Computed values

| crystal | space group | system | method | result |
|---|---|---|---|---|
| Sr2MgUO6 | P21/c | - | r²SCAN | 4-phonon to total scattering rate ratio for heat-carrying modes (phonon BTE, r2SCAN, 300 K) 7 % |
| CoLaN3 | C2/m | temperature: 300, grain: 50 | r²SCAN | 4-phonon to total scattering rate ratio for heat-carrying modes (phonon BTE, r2SCAN, 300 K) 20 %; phonon mean free path at which the normalized cumulative κL reaches 0.5 (BTE with r2SCAN, T = 300 K) 24.6 nm; fraction of bulk lattice thermal conductivity retained at a grain size of 50 nm at 300 K (r2SCAN) 64 % |
| LiBaSb | P63/mmc | - | r2SCAN+rVV10 | 4-phonon to total scattering rate ratio for heat-carrying modes (phonon BTE, r2SCAN, 300 K) 24 %; max. principal κL (300 K, BTE, r2SCAN) 3.88 W/(m K) |
| VNbRaN4 | I4mm | temperature: 300 | r²SCAN | 4-phonon to total scattering rate ratio for heat-carrying modes (phonon BTE, r2SCAN, 300 K) 15 %; phonon mean free path at which the normalized cumulative κL reaches 0.5 (BTE with r2SCAN, T = 300 K) 2.9 nm |